{"formula": "amorphous HfO2", "case": "In on Hf's site, mean over sites", "xc": "HSE06", "remark": "this method failed its lab check; a learned potential made the glass", "effective correlation energy U (charge -2) [eV]": -0.90}